Computed values

r²SCAN+rVV10 shifted to the HSE06 gap gives chalcopyrite AgGaSe2 [I-42d] a theoretical blueshift of the absorption onset from the bandgap of 0.15 eV, a threshold energy for direct absorption of 10 per micrometer of 2.77 eV, a direct-transition absorption coefficient α(589 nm) of 4.9 per μm and an ideal PCE at 0.5 μm absorber thickness (direct transitions only) of 28.1 %. r²SCAN shifted to the HSE06 gap predicts that rhombohedral K₂O₁₂PbTe₃ [R3̄m] has a theoretical blueshift of the absorption onset from the bandgap of 0.86 eV, a threshold energy for direct absorption of 10 per micrometer of 3.93 eV, a direct-transition absorption coefficient α(589 nm) of 0.00 per μm and an ideal PCE at 0.5 μm absorber thickness (direct transitions only) of 2.6 %.